We ran r2SCAN on orthorhombic EuCm3V4O16 in C222 and found that its net magnetisation is 13 μB per formula unit and its μ_0M_s is 0.45 T.